Simulation summary

crystal & space group & functional & result \\
\hline
Ra2PbFeO6 & P4mm & r2SCAN & unit cell volume (10 atoms) 148.9 Å³ \\
BeZn5 & R32 & PBEsol & unit cell volume (hexagonal axes) 235.1 Å³; number of formula units Z 3; volume per atom 13.06 Å³ \\
Fe2CoPt3 & P2/m & HSE12s & cell volume 87.93 Å³; number of formula units Z 1; volume per atom 14.66 Å³ \\
Ag6Ga & R-3 & r2SCAN & volume of the unit cell (hexagonal axes, 21 atoms) 361.2 Å³; volume per atom 17.20 Å³ \\
GdSbTe3 & R3m & r2SCAN+rVV10 & unit cell volume (hexagonal axes) 505.8 Å³; number of formula units Z 3 \\
Co2PdIn2 & I4/mmm & r2SCAN & cell volume 166.1 Å³; number of atoms in the cell 10 \\
KRbMg3GeP4 & P2 & r2SCAN & cell volume 252.5 Å³; number of formula units Z 1 \\
L12 Pt3In & Pm-3m & r2SCAN+rVV10 & cell volume 63.92 Å³; number of atoms in the cell 4 \\
mercury difluoride & P42/mnm & r2SCAN & unit cell volume (Z = 2) 100.1 Å³; volume per atom 16.69 Å³ \\
Ca7TiSn4Se16 & C2/m & r2SCAN & unit cell volume (56 atoms) 1551 Å³ \\
Ti3Mn3Sn2 & P-6m2 & PBE & cell volume V (8 atoms) 128.2 Å³ \\
Ta5W3 & P4/mmm & r2SCAN & volume of the conventional unit cell (8 atoms) 136.9 Å³; volume per atom 17.11 Å³ \\